Computed values

crystal & space group & case & theory & remark & result \\
\hline
Fe4P3O12 & Cc & - & r2SCAN+U & - & hull distance 16 meV/atom; density 3.75 g/cm3 \\
TiO glass (atomic ratio Ti:O = 33.3:66.7) & - & Ru atom occupying a Ti site (Ru_Ti), site average & HSE06 & this method missed its lab check; a learned potential made the glass & vertical transition level (-1 → -2) relative to the valence band maximum 4.10 eV; vertical transition level (-1 → -2), depth below the conduction band minimum 0.15 eV; vertical transition level (-2 → -1) relative to the valence band maximum 2.62 eV; vertical transition level (-2 → -1), depth below the conduction band minimum 1.62 eV \\
Ta3WS8 & Imm2 & - & r2SCAN+rVV10 & - & density 7.13 g/cm3 \\
BiScTe3 & R3m & Bi on Sc's site, in the growth that favours it most & r2SCAN+rVV10 with HSE06 band edges & further charges may be stable & formation energy (E_F = E_g/2) -0.05 eV \\